{"formula": "Ir4 La2 Nb1 Ta3", "sg": "C222", "xc": "r2SCAN", "average distance between Nb and its 4 nearest neighbours [Å]": 2.586}